A S monovacancy (V_{S}) in Ag3NbSe2S2 (Cmm2) (in the growth that favours it most) was studied in r2SCAN+rVV10 with HSE06 band edges, where its formation energy at the VBM for charge state +1 equals 2.51 eV, its formation energy at the VBM for charge state 0 equals 2.05 eV and its formation energy at the VBM for charge state -1 equals 4.09 eV. Cd on the S site (Cd_{S}) in ordered Mg0.25Cd0.75S (P-43m) (in the growth that favours it most) was studied in r2SCAN+rVV10 with HSE06 band edges (remark: further charges may be stable), where its formation energy at the VBM for charge state +2 equals -0.74 eV, its formation energy at the VBM for charge state +1 equals 1.14 eV, its formation energy at the VBM for charge state 0 equals 3.00 eV, its formation energy at the VBM for charge state -1 equals 6.05 eV and its formation energy at the VBM for charge state -2 equals 9.29 eV. Within r2SCAN+rVV10 with HSE06 band edges, In on the Al site (In_{Al}) in ordered In0.75Al0.25As (P-43m) (in the growth that favours it most) is found to have a formation energy at the VBM for charge state 0 of -0.04 eV. Within r2SCAN+rVV10 with HSE06 band edges, In on the Se site (In_{Se}) in Mg2In2Se5 (P-3m1) (site 2d at 1/3 2/3 0.4, in the growth that favours it most) (remark: further charges may be stable) is found to have a formation energy at the VBM for charge state +1 of 1.82 eV, a formation energy at the VBM for charge state 0 of 2.74 eV, a formation energy at the VBM for charge state -1 of 3.75 eV, a formation energy at the VBM for charge state -2 of 5.48 eV and a formation energy at the VBM for charge state -3 of 7.36 eV. Al on the Ti site (Al_{Ti}) in sillenite-type Bi12TiO20 (in the growth that favours it most) was studied in r2SCAN with HSE06 band edges, where its formation energy at the VBM for charge state +1 equals 1.20 eV and its formation energy at the VBM for charge state -1 equals 1.86 eV. H at an interstitial site (H_{i}) in Ag2(NO3)Br (Pnma) (in equilibrium with the phases into which the crystal would decompose) was studied in r2SCAN with HSE06 band edges (remark: By its imaginary polar vibration the perfect crystal would distort at 0 K, and these numbers are for the undistorted form), where its formation energy at the VBM for charge state +1 equals 0.17 eV and its formation energy at the VBM for charge state -1 equals 4.00 eV. Within r2SCAN+rVV10 with HSE06 band edges, Tb on Ag's site in AgMg2InSe4 (Cm) (in the growth that favours it most) (remark: further charges may be stable) is found to have a formation energy at the VBM for charge state +2 of 0.37 eV. Interstitial Ti in Sr5Ti2N6 (C2/c) (in the growth that favours it most) was studied in r2SCAN with HSE06 band edges (remark: further charges may be stable), where its formation energy at the VBM for charge state +1 equals 2.52 eV and its formation energy at the VBM for charge state 0 equals 4.77 eV. Within r2SCAN+rVV10 with HSE06 band edges, N vacancy in C6H6N4O3Pb (P-1) (site 2i at 0.32 0.63 0.91, in equilibrium with the phases into which the crystal would decompose) (remark: further charges may be stable; Its formation energy is below zero at every Fermi level, so either the crystal takes up this defect in bulk, or a competing phase that would limit it isn't listed) is found to have a formation energy at the VBM for charge state +1 of -3.14 eV and a formation energy at the VBM for charge state 0 of -0.62 eV. F on the Se site (F_{Se}) in ordered Cd0.25Zn0.75Se (Amm2) (site 2b at 0.5 0 0.86, in the growth that favours it most) was studied in r2SCAN+rVV10 with HSE06 band edges, where its formation energy at the VBM for charge state +1 equals -0.35 eV, its formation energy at the VBM for charge state 0 equals 1.38 eV and its formation energy at the VBM for charge state -1 equals 2.82 eV. Within r2SCAN with HSE06 band edges, Cl on the O site (Cl_{O}) in high-temperature clinoenstatite (magnesium metasilicate) (site 8f at 0.12 0.25 0.16, in the growth that favours it most) (remark: further charges may be stable) is found to have a formation energy at the VBM for charge state +1 of -1.62 eV, a formation energy at the VBM for charge state 0 of 3.79 eV and a formation energy at the VBM for charge state -1 of 9.01 eV. Mg on the La site (Mg_{La}) in La2GaN3 (C2/c) (site 8f at 0.24 0.21 0.85, in equilibrium with the phases into which the crystal would decompose) was studied in r2SCAN with HSE06 band edges, where its formation energy at the VBM for charge state +2 equals 1.31 eV and its formation energy at the VBM for charge state -1 equals 2.99 eV. Within r2SCAN with HSE06 band edges, the Ti self-interstitial (Ti_{i}) in dibarium titanate (P2_1/c) (in the growth that favours it most) is found to have a formation energy at the VBM for charge state +2 of -5.55 eV, a formation energy at the VBM for charge state 0 of 3.43 eV and a formation energy at the VBM for charge state -1 of 8.39 eV. Within r2SCAN with HSE06 band edges, Ni on the Sb site (Ni_{Sb}) in BiSb3O9 (P2_1/m) (site 4f at 0.47 0.01 0.7, in equilibrium with the phases into which the crystal would decompose) is found to have a formation energy at the VBM for charge state +2 of 3.63 eV, a formation energy at the VBM for charge state 0 of 4.65 eV, a formation energy at the VBM for charge state -1 of 5.99 eV, a formation energy at the VBM for charge state -2 of 7.43 eV and a formation energy at the VBM for charge state -3 of 9.96 eV. Within r2SCAN+rVV10 with HSE06 band edges, a Rb monovacancy (V_{Rb}) in Rb2(OH)Br (P2_1/m) (site 2e at 0.21 0.25 0.38, in the growth that favours it most) (remark: further charges may be stable) is found to have a formation energy at the VBM for charge state 0 of 1.67 eV and a formation energy at the VBM for charge state -1 of 3.62 eV. Within r2SCAN with HSE06 band edges, N on the S site (N_{S}) in zinc(II) sulfide (P3m1) (site 1b at 1/3 2/3 0.84, in the growth that favours it most) (remark: further charges may be stable) is found to have a formation energy at the VBM for charge state +1 of 2.83 eV and a formation energy at the VBM for charge state -1 of 3.17 eV. Sn on the In site (Sn_{In}) in ordered In0.75Ga0.25P (P-43m) (in the growth that favours it most) was studied in r2SCAN with HSE06 band edges, where its formation energy at the VBM for charge state +1 equals -0.84 eV and its formation energy at the VBM for charge state 0 equals 0.72 eV. Within r2SCAN+rVV10 with HSE06 band edges, a S monovacancy (V_{S}) in GeSeS (P2_1/c) (in the growth that favours it most) is found to have a formation energy at the VBM for charge state +2 of 0.31 eV, a formation energy at the VBM for charge state 0 of 0.92 eV, a formation energy at the VBM for charge state -1 of 2.88 eV and a formation energy at the VBM for charge state -2 of 5.07 eV. O on the N site (O_{N}) in Sr2ZnN2 (I4/mmm) (in the growth that favours it most) was studied in r2SCAN with HSE06 band edges (remark: further charges may be stable), where its formation energy at the VBM for charge state -1 equals 3.26 eV. A Ta monovacancy (V_{Ta}) in Ta2Pd3Se8 (Pbam) (in the growth that favours it most) was studied in r2SCAN with HSE06 band edges, where its formation energy at the VBM for charge state +3 equals 2.55 eV, its formation energy at the VBM for charge state +1 equals 2.06 eV, its formation energy at the VBM for charge state 0 equals 2.62 eV, its formation energy at the VBM for charge state -1 equals 3.41 eV and its formation energy at the VBM for charge state -2 equals 5.05 eV. Within r2SCAN with HSE06 band edges, Zr on the La site (Zr_{La}) in La2Zn2O5 (Pnma) (in the growth that favours it most) is found to have a formation energy at the VBM for charge state +1 of -0.43 eV and a formation energy at the VBM for charge state -1 of 5.13 eV. Within r2SCAN with HSE06 band edges, Ni on the Ta site (Ni_{Ta}) in BiTa7O19 (P-6c2) (site 2c at 1/3 2/3 0, in the growth that favours it most) (remark: further charges may be stable) is found to have a formation energy at the VBM for charge state +1 of 3.02 eV, a formation energy at the VBM for charge state -1 of 5.00 eV, a formation energy at the VBM for charge state -2 of 6.37 eV and a formation energy at the VBM for charge state -3 of 7.88 eV. The Cr self-interstitial (Cr_{i}) in RbBiCr4O14 (P2_1/c) (in equilibrium with the phases into which the crystal would decompose) was studied in r2SCAN with HSE06 band edges (remark: further charges may be stable), where its formation energy at the VBM for charge state 0 equals 4.03 eV. Within r2SCAN with HSE06 band edges, Zr on Lu's site in Lu3B5O12 (Pmna) (site 4e at 0.13 0 0, in the growth that favours it most) is found to have a formation energy at the VBM for charge state +1 of -3.67 eV, a formation energy at the VBM for charge state 0 of 1.23 eV and a formation energy at the VBM for charge state -1 of 8.30 eV. Within r2SCAN with HSE06 band edges, an O monovacancy (V_{O}) in δ-strontium metasilicate (site 2i at 0.43 0.37 0.4, in the growth that favours it most) (remark: further charges may be stable) is found to have a formation energy at the VBM for charge state +2 of -4.71 eV, a formation energy at the VBM for charge state +1 of -1.46 eV and a formation energy at the VBM for charge state 0 of 1.26 eV. Within r2SCAN with HSE06 band edges, a Cd monovacancy (V_{Cd}) in CdGa4As4S (R3m) (in the growth that favours it most) (remark: further charges may be stable) is found to have a formation energy at the VBM for charge state -1 of 1.82 eV and a formation energy at the VBM for charge state -2 of 2.31 eV. Ho on the Mg site (Ho_{Mg}) in 6H-rubidium magnesium trifluoride (site 2a at 0 0 0, in the growth that favours it most) was studied in r2SCAN with HSE06 band edges, where its formation energy at the VBM for charge state +1 equals -5.89 eV, its formation energy at the VBM for charge state 0 equals 2.47 eV and its formation energy at the VBM for charge state -1 equals 12.21 eV. Zr on the La site (Zr_{La}) in LaPS4 (I4_1/acd) (site 8a at 0 0.25 0.38, in the growth that favours it most) was studied in r2SCAN+rVV10 with HSE06 band edges, where its formation energy at the VBM for charge state +1 equals -0.88 eV, its formation energy at the VBM for charge state 0 equals 1.52 eV, its formation energy at the VBM for charge state -1 equals 4.24 eV, its formation energy at the VBM for charge state -2 equals 7.63 eV and its formation energy at the VBM for charge state -3 equals 10.64 eV. Zn on the Ag site (Zn_{Ag}) in AgZn2GaSe4 (I-42m) (in the growth that favours it most) was studied in r2SCAN with HSE06 band edges, where its formation energy at the VBM for charge state +1 equals -0.77 eV and its formation energy at the VBM for charge state 0 equals 1.05 eV. Within r2SCAN with HSE06 band edges, Si on Al's site in InAl2P3 (Cc) (site 4a at 0.0 0.42 1, in the growth that favours it most) is found to have a formation energy at the VBM for charge state +1 of -1.15 eV and a formation energy at the VBM for charge state 0 of 1.13 eV. Within r2SCAN with HSE06 band edges, Li on Sr's site in Sr3Al2P4 (C2/c) (site 4e at 0 0.1 0.25, in the growth that favours it most) is found to have a formation energy at the VBM for charge state +1 of 0.72 eV and a formation energy at the VBM for charge state -1 of 1.56 eV. A Ba monovacancy (V_{Ba}) in Ba2CaAl2P4 (C2/m) (in the growth that favours it most) was studied in r2SCAN+rVV10 with HSE06 band edges (remark: further charges may be stable), where its formation energy at the VBM for charge state 0 equals 2.29 eV and its formation energy at the VBM for charge state -2 equals 2.76 eV.